Calculated properties

Compound; Space group; Functional; Result
Rb2PdF5; P4/mmm; r²SCAN+SOC; "unit-cell volume (8 atoms) 154.4 Å³; volume per atom 19.30 Å³"
SnCu; Cmcm; PET-OMat-S (machine-learned potential); "cell volume V 151.2 Å³; number of atoms in the cell 8"